r2SCAN+rVV10 run on tetragonal Ca3AgHgN3 (space group I4mm) finished: cell volume (16 atoms) = 269.8 Å³
r2SCAN+rVV10 run on orthorhombic BaHg2ZnSe4 (space group I222) finished: volume of the conventional unit cell (16 atoms) = 447.0 Å³
r²SCAN run on orthorhombic BaGe6 (space group Cmcm) finished: conventional cell volume (28 atoms) = 646.5 Å³
r²SCAN run on trigonal In7Pb2 (space group P-31m) finished: unit-cell volume = 247.6 Å³, number of formula units Z = 1, volume per atom = 27.51 Å³
GGA-PBEsol run on SiO2 (space group C2221) finished: unit cell volume = 324.3 Å³, number of atoms in the cell = 24
GGA-PBE run on CaTiO3 (space group R3m) finished: volume of the conventional unit cell (hexagonal axes, Z = 3) = 179.0 Å³, volume per atom = 11.93 Å³
r²SCAN run on monoclinic ScTa2C2 (space group C2/c) finished: cell volume V = 271.6 Å³, number of formula units Z = 4
r²SCAN run on YHf2N3 (space group P-3m1) finished: cell volume = 74.52 Å³, number of atoms in the cell = 6